Calculated properties

monoclinic ZnN6 (space group C2) ((010)-plane biaxial strain: +2.4%) was studied in HSE06, where its longest distance from N to its first shell of neighbours equals 1.222 Å and its strain normal to the (010) plane equals -1.953 %.